Computed values

DFT (PBEsol) predicts that AcRhC in P42/mmc has a volume per atom of 19.8 A^3/atom.